Simulation summary

GGA-PBEsol predicts that Ni$_2$Co (No. 164) has a unit cell volume of 31.35 Å³ and a number of atoms in the cell of 3.
TM gives CoNb$_2$ (No. 140) a conventional cell volume (Z = 4) of 183.2 Å³ and a volume per atom of 15.27 Å³.
HSE06+D3(BJ) gives Pt$_2$HfS$_5$Se (No. 156) a unit cell volume (9 atoms) of 168.9 Å³.
r²SCAN+rVV10 gives half-Heusler SnGaLi a unit-cell volume (Z = 4) of 257.0 Å³.
BEEF-vdW predicts that WVNb (No. 164) has a unit-cell volume of 95.47 Å³, a number of atoms in the cell of 6 and a volume per atom of 15.91 Å³.
PET-OMAD-S (machine-learned potential) gives Al$_2$YSc$_3$N$_6$ (No. 164) a cell volume V (12 atoms) of 128.4 Å³.
HSE12+SOC predicts that SnCaS$_3$ (No. 63) has a conventional cell volume (Z = 4) of 429.2 Å³.
GGA-PBE gives rock salt LuTe a unit cell volume of 221.0 Å³ and a number of atoms in the cell of 8.
GGA-PBEsol gives NiCu$_3$Pd$_4$Mn (No. 42) a unit-cell volume (Z = 4) of 464.6 Å³.
r²SCAN gives Al$_5$PSb$_4$ (No. 160) a cell volume V (hexagonal axes) of 827.1 Å³ and a number of atoms in the cell of 30.
MACE-MPA-0 (machine-learned potential) gives NiSrSi$_2$ (No. 12) a cell volume V (Z = 2) of 152.9 Å³.
MS0 predicts that ScO2 (C2/m) has a conventional cell volume (12 atoms) of 129.1 Å³.
r²SCAN+rVV10 predicts that BPF$_6$ (No. 143) has a unit cell volume of 1118 Å³ and a number of formula units Z of 10.
GGA-PBEsol predicts that Pb$_2$Cs$_2$O$_3$ (No. 166) has a unit-cell volume (hexagonal axes) of 561.8 Å³ and a number of formula units Z of 3.
rSCAN predicts that Pb$_2$SSe (No. 12) has a unit cell volume of 889.1 Å³ and a number of formula units Z of 8.
r²SCAN gives TiGa$_5$O$_4$ (No. 12) a volume of the unit cell (80 atoms) of 1158 Å³.
r²SCAN gives HfPa$_5$ (No. 12) a volume of the conventional unit cell (Z = 2) of 289.2 Å³.
r²SCAN predicts that BrF5 (Pnma) has a unit cell volume (24 atoms) of 366.0 Å³.
r²SCAN+rVV10 gives RbInGe2Te6 (P1) a unit-cell volume (Z = 1) of 360.3 Å³.
r²SCAN predicts that Ti$_4$BaS$_8$ (No. 166) has a unit cell volume (hexagonal axes) of 939.1 Å³ and a number of formula units Z of 3.
PET-MAD-S 1.6 (machine-learned potential) gives SnTaC$_2$ (No. 186) a unit-cell volume (Z = 2) of 120.9 Å³.
r²SCAN+rVV10 predicts that NaPbIO6 (P42nm) has a unit cell volume (18 atoms) of 226.8 Å³.
r²SCAN gives CuFrF$_3$ (No. 5) a volume of the conventional unit cell (30 atoms) of 532.8 Å³.
r²SCAN gives AlLi$_2$CsO$_3$ (No. 40) a volume of the unit cell (Z = 4) of 366.5 Å³.
HSE12s gives HfZr5N2 (C2) a conventional cell volume of 288.2 Å³ and a number of atoms in the cell of 16.
PET-MAD-S 1.6 (machine-learned potential) predicts that ZnPt$_2$MgSr (No. 119) has a unit cell volume (Z = 2) of 205.1 Å³.
r²SCAN predicts that NbMg$_3$O$_5$ (No. 12) has a volume of the conventional unit cell of 377.6 Å³ and a number of atoms in the cell of 36.
r²SCAN predicts that Ba₄AsBr₅ (Immm, #71) has a conventional cell volume of 813.1 Å³ and a number of atoms in the cell of 20.
LAK predicts that NiPdPt$_2$Si$_4$ (No. 6) has a unit cell volume of 116.7 Å³ and a number of atoms in the cell of 8.
r²SCAN gives BeMgF$_4$ (No. 230) a unit-cell volume (Z = 24) of 1374 Å³ and a volume per atom of 9.540 Å³.
DFT-LDA predicts that HgCd$_3$Te$_4$ (No. 221) has a conventional cell volume of 210.6 Å³, a number of atoms in the cell of 8 and a volume per atom of 26.33 Å³.
rVV10 gives PbSe (No. 166) a unit cell volume (hexagonal axes) of 390.0 Å³ and a number of atoms in the cell of 12.